Calculated properties

| compound | symmetry | system | functional | remark | result | experiment |
|---|---|---|---|---|---|---|
| Na2Ca3Bi3 | P63/mcm | - | PBE | - | density 4.97 g/cm^3; formation energy ΔEcp relative to the most competing phases 48 meV/atom; cohesive energy (E_coh) 2.60 eV/atom; total DOS at the Fermi energy 0.81 per eV per atom | - |
| Sr2ZrTiO6 | P4mm | - | PBEsol | - | average high-frequency dielectric constant 5.024; isotropically averaged refractive index n(λ → ∞) 2.241; extraordinary minus ordinary refractive index -0.083 | - |
| Mo3Al5 | P4/mmm | - | PBEsol | - | volume per atom 15.0 Å³/atom | - |
| Mg2Pt3O8 | R-3m | - | r²SCAN | - | total magnetic moment per atom 0.00 μ_B/atom | - |
| MgZnO2 | P3m1 | [0001] axis strained uniaxially by +3% | PET-OMAD-S (machine-learned potential) | - | directionally averaged lattice thermal conductivity κL at 300 K 39.46 W/m-K; κL perpendicular to c at 300 K 42.94 W/m-K; phonon thermal conductivity along the c-axis at 300 K 32.51 W/m-K; directionally averaged lattice thermal conductivity at 300 K without isotope scattering 42.64 W/m-K | - |
| SnS | P21/m | gap: HSE06, wavelength: 589, thickness: 500 | r2SCAN with independent particles and HSE06's gap, at long wavelengths | - | index of refraction n(λ → ∞) at the independent-particle level 3.88; static birefringence Δn (IPA) 0.361 | SnS (orthorhombic): refractive index = 3.6 (single crystal, infrared, extrapolated to zero wavelength, excluding lattice and free-carrier parts, infrared reflection) |
| CsYMgF6 | Imma | - | r²SCAN | - | density 3.69 g/cm^3; formation energy ΔEcp relative to the most competing phases 39 meV/atom; cohesive energy (E_coh) 5.22 eV/atom | - |
| alpha-GeTe | R3m | - | optB88-vdW | - | density 5.85 g/cm^3 | density = 6.2 g/cm³ |
| LiCuThI6 | R3 | - | r2SCAN+rVV10 | - | effective mass of electrons 2.74 m0 | - |
| GeC | R-3m | ε_biax = +2.4% in the (0001) plane | PBEsol | - | ε⊥ (normal to the (0001) plane) -0.394 % | - |
| NbMo2 | P-3m1 | - | PBEsol | - | room-temperature resistivity 4.2 μΩ-cm | - |
| Ga4Sb3N | P-43m | - | PBEsol | - | DOS within ~0.4 eV of EF 0.378 states/eV per atom; maximum phonon frequency at Γ (simulation cell) 409.6 1/cm; formation energy referenced to the F-43m phases of GaSb and GaN 291.3 meV/atom | - |
| AgCuTi2 | P3m1 | - | EAM (force field) | - | lowest optical phonon frequency at Γ (imaginary shown as negative) 65.23 1/cm | - |
| PbFCl-type CaBrF | - | - | r2SCAN+rVV10 | - | self-trapping energy of the hole polaron 0.67 eV; hole polaron level above the VBM 2.32 eV | - |
| CsAgCl2 | Cmcm | - | r2SCAN+rVV10 | - | density 4.47 g/cm^3; formation energy ΔEcp relative to the most competing phases -10 meV/atom; cohesive energy (E_coh) 3.16 eV/atom | - |
| L12 AuCu3 | Pm-3m | at a pressure of 8 GPa | SCAN | doubtful | mean Fermi speed 8.701 10⁵ m/s | - |